Calculated properties

interface between NiGe and InGaAs2(001); r²SCAN; interfacial energy: 1.14 J/m2
interface between LuSi and InGaP2(001); r²SCAN; interfacial energy: -1.05 J/m2
VPd3 on SiGe(110); r²SCAN; interfacial energy: -0.48 J/m2
interface between HfSi and BeTe(001); r²SCAN; interfacial energy: 1.35 J/m2
interface between NbSi2 and GaN(000-1); r²SCAN; interfacial energy: 1.39 J/m2
interface between WSi2 and AlSb(001); r²SCAN; interfacial energy: 2.15 J/m2
interface between Rh2P and 4H-SiC(0001); r²SCAN; interfacial energy: 1.38 J/m2
RhBi on 3C-SiC(001); r²SCAN; interfacial energy: 1.41 J/m2
interface between Tm and Cd2SeTe(001); r²SCAN; interfacial energy: -2.28 J/m2
Sc3RuC4 on Ga2AsP(001); r²SCAN; interfacial energy: -0.31 J/m2
interface between RhSn and c-BN(001); r²SCAN; interfacial energy: 4.73 J/m2
interface between Pd and F-terminated diamond(111); r²SCAN; interfacial energy: -4.19 J/m2
interface between W and Si(001); r²SCAN; interfacial energy: 1.58 J/m2
interface between Dy and GaP(001); r²SCAN; interfacial energy: -3.96 J/m2
interface between Mg and InAlP2(001); r²SCAN; interfacial energy: -0.109 J/m2
interface between HfB2 and GaSb(001); r²SCAN; interfacial energy: 2.31 J/m2
interface between Ti3Au and O-terminated diamond(001); r²SCAN; interfacial energy: -5.79 J/m2